First-principles data

| crystal | symmetry | method | result |
|---|---|---|---|
| KTlAgCl6 | C2 | r2SCAN+rVV10 | volume of the unit cell (18 atoms) 517.3 Å³ |
| hexabromodisilane | R-3 | PET-OMat-S+D3(BJ) (machine-learned potential) | volume of the conventional unit cell (hexagonal axes, 24 atoms) 818.1 Å³ |
| In5N2Sb3 | R3m | GGA-PBE | volume of the conventional unit cell (hexagonal axes, Z = 3) 834.9 Å³; volume per atom 27.83 Å³ |
| TaPtCuZn | F-43m | GGA-PBEsol | unit cell volume (16 atoms) 231.5 Å³ |
| BaAg2Ga | R-3m | r²SCAN | conventional cell volume (hexagonal axes, Z = 3) 318.7 Å³ |
| ReTe2 | P-1 | r2SCAN+rVV10 | unit-cell volume 311.8 Å³; number of formula units Z 4 |
| pseudocubic Si3P4 | P-43m | r2SCANh | unit cell volume (Z = 1) 131.1 Å³ |
| Au9CdIn2 | P-3m1 | HSE | cell volume (Z = 1) 219.9 Å³; volume per atom 18.33 Å³ |
| Zr3Ag4Zn2 | Cccm | r²SCAN | unit cell volume 644.4 Å³; number of formula units Z 4 |
| Lu2FeGa8 | P4/mmm | PW91 | cell volume (Z = 1) 194.1 Å³ |
| Sn5GeSi2 | Cm | vdW-DF-C09 | unit cell volume 479.7 Å³; number of atoms in the cell 16; volume per atom 29.98 Å³ |
| Lu2O2(O2) | P-3m1 | r²SCAN | volume of the unit cell (6 atoms) 76.92 Å³ |
| tin disulfide | P42/nmc | r2SCAN+rVV10 | cell volume V 154.8 Å³; number of formula units Z 2 |
| MgZn2S3 | P3m1 | GGA-PBEsol | volume of the unit cell 243.4 Å³; number of atoms in the cell 12 |
| Zn2SSe | P63mc | PET-OMat-S+D3(BJ) (machine-learned potential) | unit-cell volume (8 atoms) 168.3 Å³ |
| Ba3SrS2H4 | Cm | GGA-PBEsol | unit cell volume (20 atoms) 475.6 Å³; volume per atom 23.78 Å³ |
| Co6TiSi4 | P-6m2 | CHGNet 0.3.0 (machine-learned potential) | unit cell volume 128.9 Å³; number of atoms in the cell 11 |
| BaCa2PSb | P4mm | SCAN | cell volume V 191.5 Å³; number of atoms in the cell 5 |
| rubidium tetrachlorochromate(II) | Cmce | r2SCAN+rVV10 | conventional cell volume 792.4 Å³; number of formula units Z 4 |
| Nb2Al | I4/mmm | HSEsol+SOC | cell volume V 102.0 Å³; number of formula units Z 2 |
| Nb4CoNi | I422 | r²SCAN | unit cell volume (Z = 2) 185.8 Å³ |
| SbP6 | C2/m | r2SCAN+rVV10 | conventional cell volume 2425 Å³; number of formula units Z 16 |
| Pd3Al | Pm-3m | GGA-PBE | unit cell volume (Z = 1) 59.59 Å³ |
| CaAg | Cmcm | r2SCAN-L | unit cell volume 214.9 Å³; number of atoms in the cell 8 |